Computed values

r2SCAN run on CdCN₂ (cadmium cyanamide) [R3̄m, rhombohedral] finished: cell volume (hexagonal axes) = 158.5 Å³, number of formula units Z = 3, volume per atom = 13.21 Å³